Calculated properties

| compound | space group | functional | result |
|---|---|---|---|
| Pd3HgH | Pm-3m | PET-OMAD, quasi-harmonic to first order, on a structure that the potential relaxed and DFT didn't | αL (directional avg., 300 K, ML potential) 15.5 ×10⁻⁶ K⁻¹; mean linear thermal expansion coefficient from 300 to 1000 K predicted by a machine-learning potential 17.4 ×10⁻⁶ K⁻¹; thermodynamic Grüneisen parameter at 300 K computed with a machine-learned interatomic potential 2.64; thermal pressure coefficient at 300 K from a machine-learning potential 7.41 MPa/K; a-axis CTE at 300 K (MLIP) 15.5 ×10⁻⁶ K⁻¹; coefficient of thermal expansion in the b direction at 300 K calculated with a machine learning interatomic potential 15.5 ×10⁻⁶ K⁻¹ |
| Mg(BF₄)I | P4₂/ncm, No. 138 | a learned potential, quasi-harmonic to first order, on a structure that the potential relaxed and DFT didn't | αL (directional avg., 300 K, ML potential) 20.0 ×10⁻⁶ K⁻¹; thermodynamic Grüneisen parameter at 300 K computed with a machine-learned interatomic potential 1.12; thermal pressure coefficient at 300 K from a machine-learning potential 2.02 MPa/K; a-axis CTE at 300 K (MLIP) 21.2 ×10⁻⁶ K⁻¹; coefficient of thermal expansion in the b direction at 300 K calculated with a machine learning interatomic potential 21.2 ×10⁻⁶ K⁻¹; axial thermal expansivity (1/c)(dc/dT) at 300 K from an ML potential 17.6 ×10⁻⁶ K⁻¹ |